Simulation summary

formula, space group, theory, softest optical mode frequency at q = 0 (negative if unstable) [1/cm]
Pt2SiGe3, P3m1, r2SCAN, 19.40